DFT results

Crystal & Symmetry & Method & Phonon free energy Fph(50 K) [meV atom⁻¹] & Phonon free energy Fph(100 K) [meV atom⁻¹] & Phonon free energy Fph(200 K) [meV atom⁻¹] & Phonon free energy Fph(298 K) [meV atom⁻¹] & Phonon free energy Fph(600 K) [meV atom⁻¹] & Phonon free energy Fph(1000 K) [meV atom⁻¹] \\
\hline
Ca₄AsNTe & Cmcm & r2SCAN+rVV10 & 35 & 31 & 13 & -16 & -147 & -379 \\